Computed values

Crystal	Symmetry	Theory	Result
Na3BS3	C2/c	PBE	unit cell volume (28 atoms) 598.9 Å³
Ni8GaAl	P63/mmc	r²SCAN	unit cell volume (40 atoms) 437.6 Å³; volume per atom 10.94 Å³
Mg2Cd2ZnSe5	Imm2	LDA	unit cell volume 513.4 Å³; number of formula units Z 2; volume per atom 25.67 Å³
In$_{2}$Te$_{3}$	Imm2, #44	r²SCAN	unit cell volume 372.7 Å³; number of atoms in the cell 10